DFT results

crystal  space group  theory  total spin magnetisation (μ₀M_spin) [T]
Ba3MnTi2O8  P-3m1, no. 164  r2SCAN + spin-orbit coupling  0.26
InPaV2O8  I-4, no. 82  r2SCAN + spin-orbit coupling  0.17